DFT results

[DFT-r2SCAN] BaAuInGa2 in Imm2: ΔE_hull = 24 meV atom⁻¹, cohesive energy = 3.29 eV per atom, electronic density of states at the Fermi level N(EF) = 0.39 per eV per atom, band value of the electronic specific heat coefficient = 4.65 mJ/(mol K²), density = 8.04 g/cm^3, formation energy with SOC = -0.594 eV per atom